Calculated properties

Ga5N2As2Sb (R3m) by SevenNet-0 (machine-learned potential) => unit cell volume (hexagonal axes, Z = 3) 597.5 Å³, volume per atom 19.92 Å³